Task: estimate the HSE result for ScGa₂Al₂N₅ (R3m) (remark: without LO-TO splitting).
Answer: highest-frequency Γ mode without LO–TO splitting 816 1/cm

Task: estimate the r²SCAN result for SnSi2O6 (C2/c) (remark: without LO-TO splitting).
Answer: highest-frequency Γ mode without LO–TO splitting 1119 1/cm

Q: What does rVV10 give for La2OS2 (P4/nmm) (remark: without LO-TO splitting)?
A: The highest-frequency Γ mode without LO–TO splitting is 467 1/cm.

Q: What does GGA-PBEsol give for Zr₂TiCu (P4/mmm) (remark: without LO-TO splitting)?
A: The highest-frequency Γ mode without LO–TO splitting is 239 1/cm.